crystal & space group & functional & remark & magnetic moment per formula unit [μB] \\
\hline
triclinic KCu4P3O12 & No. 2 & r²SCAN+U & - & 0.00 \\
Ca2MnAl2Si3O12(OH) & P21/m & r²SCAN+U & - & 0.00 \\
tetragonal Ni4Pt2FeMn & No. 115 & DFT-PBEsol & another spin order may be lower & 7.92 \\
triclinic Zr9ScO20 & No. 1 & DFT (r2SCAN) & - & 1.00 \\
monoclinic RuInSr2O6 & No. 12 & DFT (r2SCAN) & - & 0.00 \\
rhombohedral SnYPSe & No. 160 & r²SCAN+rVV10 & - & 0.00 \\
CoCuO4 & I41md & DFT (r2SCAN) & another spin order may be lower & 1.98 \\
hexagonal PdLaSb & No. 186 & DFT (r2SCAN) & - & 0.00 \\
MgMnAl & Pmmm & hybrid DFT (HSE06) & another spin order may be lower & 3.44 \\
orthorhombic Cr2BaTe4 & No. 62 & DFT (r2SCAN) & - & 0.00 \\
NbRu3Co2 & P-6m2 & DFT (LDA) & another spin order may be lower & 2.16 \\
hexagonal InTlSeS & No. 186 & r²SCAN+rVV10 & - & 0.00 \\
monoclinic Mn2RhIr5Zr8 & No. 8 & DFT-PBEsol & another spin order may be lower & 4.67 \\
BaGa2Te4 & Cccm & r²SCAN+rVV10 & - & 0.00 \\
cubic CdPbS2 & No. 227 & r²SCAN+rVV10 & - & 0.00 \\
orthorhombic NiBe31O32 & No. 42 & DFT (r2SCAN) & the magnetic order is undecided & 2.00 \\